Formula & Space group & Case & Functional & Remark & Result & measured \\
\hline
PbMgSeTe & R3m & - & revPBE0 & - & theoretical bandgap 1.53 eV & - \\
YVO3 & Imma, orthorhombic & - & r2SCAN + spin-orbit coupling & - & magnetocrystalline anisotropy constant 0.080 MJ/m³; magnetocrystalline energy 0.028 meV per magnetic atom & - \\
MgAgSb (magnesium silver antimonide) & Pnma, orthorhombic & - & r2SCAN meta-GGA & - & mean Mg Bader volume 7.4 Å3; mean Ag Bader volume 21.9 Å3; mean Sb Bader volume 37.9 Å3 & - \\
CH6Cl3PZn & P1, triclinic & - & r2SCAN+rVV10 & - & hydrogen 1s band centre (filled states only, valence band top at zero) -5.13 eV; occupation n_3p per Cl atom 5.7; chlorine 3p band centre (filled states only, valence band top at zero) -1.33 eV & - \\
Ca3PtAl3Sn2 & - & (10-10) film, film thickness ~12 Å, plane indexed on the ordered lattice, Li replacing the outermost Ca atoms & mBEEF & - & workfunction 4.39 eV & - \\
ZnSn2SiO5 & P-1, triclinic & - & r2SCAN+rVV10 & - & formation energy -1.93 eV atom⁻¹ & - \\
Mg2Ir3PtSi4 & P-4m2, tetragonal & - & r2SCAN meta-GGA & - & optical reflectivity R at 450 nm 58 %; optical reflectivity R at 550 nm 53 %; optical reflectivity R at 633 nm 56 %; optical reflectivity R at 650 nm 57 % & - \\
P21/c NdS2(100) on F-43m BAs(110) & - & - & r2SCAN+rVV10 & - & ideal work of separation (W_sep) 0.56 J m⁻²; shortest interatomic distance across the interface 1.96 angstrom; interface dipole barrier -0.35 eV & - \\
defect chalcopyrite HgAl2S4 & - & - & r2SCAN meta-GGA & - & bulk modulus B_0 44 GPa & - \\
Hf2ZnN & Cmcm, orthorhombic & (150) surface & r2SCAN meta-GGA & - & surface energy 1.75 J m⁻² & - \\
UCm4O10 & I4/m & - & r2SCAN meta-GGA & - & site-projected magnetic moment of U 0.22 Bohr magnetons; local magnetic moment on Cm 6.11 Bohr magnetons & - \\
CaY3 & P-6m2, hexagonal & - & r2SCAN meta-GGA & - & μ_0M 0.020 T; P(E_F) -20 % & - \\
TlCrOsO6 & P312, trigonal & (11-20) surface, 10.2 Å thick layer & HISS & - & magnetic moment per atom 0.22 Bohr magnetons per atom & - \\
CsNbN2 & Fd-3m, cubic & - & r2SCAN meta-GGA & - & energy separation ΔE to the next valence band 0.00 eV & - \\
Y3VO6 & R-3, rhombohedral & - & r2SCAN+U & - & vibrational free energy at 50 K 61 meV atom⁻¹; vibrational free energy at 100 K 60 meV atom⁻¹; vibrational free energy at 200 K 52 meV atom⁻¹; vibrational free energy at 298 K 35 meV atom⁻¹; vibrational free energy at 600 K -51 meV atom⁻¹; vibrational free energy at 1000 K -223 meV atom⁻¹ & - \\
As2Se2S & Pnma, orthorhombic & - & r2SCAN+D4 & - & bulk modulus B_0 22 GPa & - \\
Cu4Au4Zn & I4/mmm, tetragonal & - & r2SCAN meta-GGA & - & ħω_p (intraband, unscreened) 7.53 eV; localised surface plasmon Q factor (−ε_1/ε_2) for 633 nm light 2.2; fraction of incident sunlight absorbed by an opaque specimen 21 %; luminous transmittance T_lum for a 10 nm thin film 45 %; spectral extent of optical hyperbolicity 0.00 eV; average interband ε₂ between 800 and 2500 nm 33 & - \\
CdZn4S2Te3 & R3m, rhombohedral & under biaxial strain of -1.6% in the (10-10) plane & Stillinger-Weber (force field) & - & wavenumber of the lowest-lying optical phonon at the Brillouin zone centre (negative if imaginary) 38.74 1/cm & - \\
BaMg5Si2 & Immm, orthorhombic & - & r2SCAN meta-GGA & - & average interband ε₂ between 800 and 2500 nm 23 & - \\
Sn2TeSe3 & Pm, monoclinic & 300 K & r2SCAN+rVV10 & - & upper cut-off frequency enclosing 50% of the integrated spectral thermal conductivity κ(ω) 42 1/cm; upper cut-off frequency enclosing 90% of the integrated spectral thermal conductivity κ(ω) 90 1/cm & - \\
VTiCN & R3m, rhombohedral & - & vdW-DF2 & - & density of states N(E) averaged over approximately E_F ± 0.2 eV 0.448 states/eV per atom; mean Fermi speed 3.992 10⁵ m/s; Drude ħω_p (rms average over x, y and z) 4.818 eV; intraband plasma frequency ω_p (E ∥ ab) 5.221 eV; free-carrier plasma energy in the c direction 3.889 eV; ρ_0λ averaged over transport directions 9.566 10⁻¹⁶ Ω m² & - \\
Zn2Ga6Sn & C2/m & - & r2SCAN meta-GGA & - & principal EFG component V_zz at the Zn site 2.91 ×10²¹ V/m²; electric field gradient asymmetry η at the zinc nucleus 0.19; modulus of the zinc nuclear quadrupole coupling e²Qq/h 8.58 MHz; highest Zn NQR frequency 2.56 MHz; principal EFG component V_zz at the Sn site 8.93 ×10²¹ V/m²; electric field gradient asymmetry η at the tin nucleus 0.22 & - \\
NbMn3Pd12 & P4/mmm, tetragonal & - & r2SCAN meta-GGA & - & V/N 15.0 Å³ per atom & - \\
neodymium aluminate perovskite & R-3c, rhombohedral & - & r2SCAN0 & - & static dielectric constant 21.7 & static permittivity 22.5 (approximate) \\
Ba3MgPtO6 & R-3c, rhombohedral & electrons & r2SCAN + spin-orbit coupling & The electrons are so heavy that they may hop rather than move in bands, which the calculation assumes & Seebeck coefficient S at T = 600 K and doping concentration 1e+18 cm⁻³ -841 uV/K; Seebeck coefficient S at T = 600 K and doping concentration 1e+19 cm⁻³ -642 uV/K; Seebeck coefficient S at T = 600 K and doping concentration 1e+20 cm⁻³ -444 uV/K; Seebeck coefficient S at T = 600 K and doping concentration 1e+21 cm⁻³ -246 uV/K & - \\
ScRh4Si2 & Pnma & - & r2SCAN meta-GGA & - & V/N 14.1 Å³ per atom & - \\
InAl5P6 & C222, orthorhombic & - & r2SCAN+D3(BJ) & - & formation energy -0.66 eV atom⁻¹ & - \\
Cu3AgIn & C2/m & - & r2SCAN meta-GGA & - & CIE L* 87; CIELAB a* 5; b* value 8; CIELAB chroma C* 9 & - \\
FeNi4Zn3 & P4/mmm, tetragonal & - & DFT (PBEsol) & - & V/N 11.3 Å³ per atom & - \\
Au(111) on a Sb2O3(100) (valentinite type) substrate & - & - & r2SCAN+rVV10 & this method failed a lab check: a work of adhesion's change between two substrates & separation work 0.500 J m⁻²; work of adhesion W_ad (at most 2γ_metal) 0.495 J m⁻²; Young–Dupré contact angle 127 degrees & - \\
rhombohedral BaTiO3(11-20) on cubic Mg3NF3(100) & - & - & r2SCAN+rVV10 with HSE06 band edges & - & valence-band edge of BaTiO3 above that of Mg3NF3 -1.54 eV; conduction-band edge of BaTiO3 above that of Mg3NF3 -3.36 eV & - \\
WCl6 & R-3 & - & r2SCANh & - & formation energy -1.02 eV atom⁻¹ & formation enthalpy -602.5 kJ/mol (298 K) \\